First-principles data

r2SCAN+rVV10 run on Sr₂Au₂BiP (P-6m2) finished: absorptive part of the interband relative permittivity at 3 eV = 13, absorptive part of the interband relative permittivity at 5 eV = 5.5
r2SCAN+U run on GaMoF₆ (R-3), at 300 K finished: size of cubic forces relative to harmonic forces in per cent for classical thermal motion = 18, percentage of the inverse lifetime of heat-carrying phonons due to four-phonon collisions = 9, coherence contribution to lattice thermal conductivity in percent = 3
HSE06 with spin–orbit coupling run on junction between In₀.₅Al₀.₅P and In₀.₃₁₂₅Al₀.₆₈₇₅P, pseudomorphic on In₀.₂₅Ga₀.₇₅As(001) finished: conduction band offset Ec(In₀.₃₁₂₅Al₀.₆₈₇₅P) − Ec(In₀.₅Al₀.₅P) = -0.135 eV, valence band offset Ev(In₀.₅Al₀.₅P) − Ev(In₀.₃₁₂₅Al₀.₆₈₇₅P) = -0.0188 eV, calculated energy gap of In₀.₅Al₀.₅P = 2.03 eV, calculated energy gap of In₀.₃₁₂₅Al₀.₆₈₇₅P = 1.88 eV
r2SCAN run on MgLuAlO₄ (Imma), +2% uniaxial strain along [010] finished: strain energy per atom = 2.844 meV per atom, tension-positive uniaxial stress = 3.922 GPa
r2SCAN run on BaSiTeO₆ (P-31c), at 300 K finished: lattice thermal conductivity κL = 8.6 W/(m K), kL (no isotope scattering) = 8.7 W/(m K), lattice thermal conductivity κL for 100 nm grains = 6.0 W/(m K), lattice thermal diffusivity αL = 4.2 mm²/s, CV = 2.07 MJ/(m³ K), anharmonic linewidth/frequency (heat-capacity-weighted, %) = 1.0
r2SCAN run on SrRu₄Ge₆ (I-42m) finished: real part ε1 of the complex permittivity for 633 nm light = 12, ε″(633 nm) = 12
r2SCAN+rVV10 run on LiFeSe₂ (I-42d) finished: shear modulus G = 13 GPa, Young modulus = 35 GPa
r2SCAN run on Zr2Zn2In (P4/mbm), (201) surface finished: WF = 4.35 eV
HSE06 with spin–orbit coupling run on RuB2 (Pmmn) finished: intrinsic electrical conductivity in the a direction divided by the relaxation time at 300 K = 180 ×10¹⁸ per Ω m s, intrinsic electrical conductivity in the a direction divided by the relaxation time at 600 K = 190 ×10¹⁸ per Ω m s, intrinsic electrical conductivity in the a direction divided by the relaxation time at 900 K = 190 ×10¹⁸ per Ω m s, b-axis electrical conductivity per relaxation time σ/τ of the undoped material at 300 K = 470 ×10¹⁸ per Ω m s, b-axis electrical conductivity per relaxation time σ/τ of the undoped material at 600 K = 470 ×10¹⁸ per Ω m s, b-axis electrical conductivity per relaxation time σ/τ of the undoped material at 900 K = 470 ×10¹⁸ per Ω m s
r2SCAN run on TaNbFe (Ima2) finished: ρλ product along the least favorable axis = 17.2 ×10⁻¹⁶ Ω m²
r2SCAN with HSE06 band edges run on ZnTaO₃F (P-1), tantalum-on-zinc antisite (remark: further charges may be stable) finished: (+1/+3) level relative to the valence band maximum = 4.22 eV, (+1/+3) level's depth below the conduction band minimum = 1.76 eV, (0/+1) level relative to the valence band maximum = 4.52 eV, donor ionization energy (0/+1) = 1.46 eV, acceptor ionization energy (-1/0) = 5.00 eV, (-1/0) level's depth below the conduction band minimum = 0.97 eV
HSE06 run on BeP2 (P41212), (101) surface, ending in BeP over P, from the bulk band edges finished: surface ionization potential (IP) = 6.08 eV
r2SCAN run on CaZn₃Al₄ (P4/mmm) finished: absorptive part of the interband relative permittivity at 3 eV = 25, absorptive part of the interband relative permittivity at 5 eV = 3.4
r2SCAN run on TiPtAl (P6₃/mmc), (10-12) facet finished: surface energy = 1.75 J/m²
DD-RSH-CAM run on ScAlN₂ (Pmc2₁), aluminum-on-nitrogen antisite, site 2a at 0 0.18 0.56 (remark: further charges may be stable) finished: (+3/+4) level relative to the valence band maximum = 2.08 eV, (+3/+4) level's depth below the conduction band minimum = 2.62 eV, (+2/+3) level relative to the valence band maximum = 2.76 eV, (+2/+3) level's depth below the conduction band minimum = 1.93 eV, (0/+2) level relative to the valence band maximum = 3.28 eV, (0/+2) level's depth below the conduction band minimum = 1.41 eV
r2SCAN run on CaCuIn₂ (Cmcm) finished: elastic constant C11 = 107 GPa, elastic constant C12 = 36.7 GPa, elastic constant C13 = 47.2 GPa, elastic constant C22 = 92.3 GPa, elastic constant C23 = 23.7 GPa, elastic constant C33 = 109 GPa